First-principles data

With r2SCAN+rVV10, we obtain for YOF(0001) [R3̄m]/SrTiO₃(100) [Pm3̄m] a work of separation of 0.576 J/m², a shortest distance across of 2.08 Å and an interface dipole of -0.170 eV.
Calculations on tetragonal MnBa₄P₄ in P4₂/nmc with r2SCAN+rVV10 yield a volume of 31.1 Å³/atom.
Calculations on Ca2ZrNi9 in R-3m with r2SCAN + SOC yield a spin magnetisation of 0.16 T.
Calculations on tetragonal Ga₂AgSc₂ in P4/mbm with r2SCAN (remark: metallic, and in good metals electrons carry most of the heat) yield a bulk over shear modulus of 1.62, a longitudinal sound speed of 5.25 km/s, a transverse sound speed of 3.06 km/s, a mean sound speed of 3.39 km/s, a Debye temperature of 379 K and a minimum lattice thermal conductivity of 0.89 W/(m K).